First-principles data

LaIr2B2C in I4/mmm
functional: DFT (r2SCAN)
electrons per atom (filled shells, La 5d): 1.9
band centre from the Fermi level (filled shells, La 5d): -3.33 eV
electrons per atom (filled shells, La 4f): 0.2
band centre from the Fermi level (filled shells, La 4f): -1.88 eV
electrons per atom (filled shells, Ir 5d): 7.9
band centre from the Fermi level (filled shells, Ir 5d): -2.85 eV